DFT results

r²SCAN run on GdO2TeY (I4mm, tetragonal) finished: magnetic moment = 0.00 μB/formula unit
r²SCAN+rVV10 run on Ag3BCs2H4 (P3, trigonal) finished: net magnetic moment = 0.00 μB per formula unit
r²SCAN run on Ca5Se8Y3 (R-3m, rhombohedral) finished: total magnetization per formula unit = 0.00 μ_B
LDA run on Cl4MoOTl (C2, monoclinic) (remark: another spin order may be lower) finished: total spin moment = 0.98 μB per formula unit